HfSi3C4 in P-43m (Imm2 order with 50% unlike pairs) was studied in PET-OMat-S (machine-learned potential), where its V/N equals 12 Å³/atom.
Within r2SCAN+rVV10, C8H32Mg2N2O24 in P-1 is found to have an electric field gradient V_zz at N of -9.80 ×10²¹ V/m², an EFG asymmetry (N) of 0.37, an absolute value of the nuclear quadrupole coupling constant of nitrogen of 4.84 MHz, a highest zero-field quadrupole resonance frequency of the N nuclei of 4.09 MHz, an electric field gradient V_zz at Mg of -0.39 ×10²¹ V/m² and an EFG asymmetry (Mg) of 0.20.
Within DFT-PBEsol, ordered Hf0.75Zr0.25O2 in P-4m2 is found to have a conduction-band effective mass of 0.93 m0.
K2TeBr4I2 in I4/m (ε_biax = +1.5% in the (001) plane) was studied in DFT-PBEsol, where its total (electronic + ionic) dielectric constant equals 10.